Compound & Space group & Functional & Result \\
\hline
hexagonal AuIn₆Ge₂ & P-62m & r2SCAN & unscreened Drude plasma energy 5.95 eV; minimum unscreened plasma energy over polarizations 5.85 eV; lowest bulk plasmon energy 12.23 eV; plasmonic figure of merit −ε′/ε″ at 633 nm 0.97; solar absorptance of an opaque sample 20 %; visible light transmittance of a 10 nm film 11 % \\
orthorhombic HoMo₃B₇ & Pnma & r2SCAN & unscreened Drude plasma energy 2.88 eV; minimum unscreened plasma energy over polarizations 2.33 eV; lowest bulk plasmon energy 22.28 eV; solar absorptance of an opaque sample 45 %; visible light transmittance of a 10 nm film 21 %; width of the photon-energy range with hyperbolic dispersion 0.00 eV \\
cubic RuPdAl₂ & Fm-3m & r2SCAN & unscreened Drude plasma energy 4.91 eV; lowest bulk plasmon energy 19.91 eV; plasmonic figure of merit −ε′/ε″ at 633 nm 0.15; solar absorptance of an opaque sample 45 %; visible light transmittance of a 10 nm film 35 %; average imaginary part of the interband relative permittivity (800–2500 nm) 26 \\
hexagonal SrMgPd & P-62m & r2SCAN & unscreened Drude plasma energy 3.90 eV; lowest bulk plasmon energy 7.57 eV; plasmonic figure of merit −ε′/ε″ at 633 nm 1.5; solar absorptance of an opaque sample 33 %; visible light transmittance of a 10 nm film 48 %; width of the photon-energy range with hyperbolic dispersion 0.00 eV \\